Simulation summary

crystal  symmetry  system  functional  remark  result
orthorhombic Cu2GeTe3  #44  [001] axis strained uniaxially by -0.75%  HISS  -  V/N 26.7 Å3/atom
tetragonal B2SeS2  #109  -  DFT-r2SCAN  -  average electron effective mass 0.54 m_0
orthorhombic PtHo2  #62  -  DFT-r2SCAN  -  B0 79 GPa
tetragonal BeMgS2  #122  -  DFT-r2SCAN  -  single-axis rms displacement u_rms (Mg, 298 K) 0.101 Å; single-axis rms displacement u_rms (Be, 298 K) 0.097 Å; single-axis rms displacement u_rms (S, 298 K) 0.088 Å
monoclinic HfRbSe2F  #11  -  r2SCAN+rVV10  -  Hf–F nearest-neighbor distance 1.97 Å; Hf–Se nearest-neighbor distance 2.62 Å; Rb–F nearest-neighbor distance 2.70 Å
Hf6CN5  C2/m  -  DFT-r2SCAN  -  mass density 13.58 g/cc; decomposition energy (negative if stable) 11 meV atom⁻¹; cohesive energy of the solid 7.60 eV/atom; electronic DOS g(EF) 0.25 per eV per atom
tetragonal IrSrGeSi2  #107  -  DFT-r2SCAN  -  average net Bader charge per Sr atom 1.37 e; average net Bader charge per Ir atom -1.99 e; average net Bader charge per Ge atom -0.43 e; average net Bader charge per Si atom 0.52 e
monoclinic Sm2Si2O7  #14  -  DFT-HSE06  4f levels left out  calculated band-gap energy 6.50 eV
crystalline Hf3Ta on amorphous ZrO2 with 7 O/nm² between them  -  -  r2SCAN with HSE06 band edges  a learned potential made the glass; doubtful  Schottky barrier height for holes 4.27 eV
hexagonal ScTlSe2  #194  -  r2SCAN+rVV10  -  formation energy relative to the convex hull 0.0 meV atom⁻¹; cohesive energy of the solid 4.45 eV/atom; mass density 6.61 g/cc; heat of formation with spin-orbit effects included -1.421 eV/atom
hexagonal PbFe3Sb2  #187  -  MACE-MPA-0 (machine-learned potential)  -  c44 25.66 GPa; Poisson's ratio (Voigt–Reuss–Hill average) 0.302; longitudinal sound speed in the polycrystalline material 3.575 km s⁻¹; transverse wave speed cT in a polycrystalline solid 1.904 km s⁻¹; elastic-constant Debye temperature TD 236.4 K
tetragonal Fe3LaBa2O9  #123  -  DFT-r2SCAN  -  mass density 6.60 g/cc; decomposition energy (negative if stable) 16 meV atom⁻¹; cohesive energy of the solid 5.58 eV/atom; electronic DOS g(EF) 0.13 per eV per atom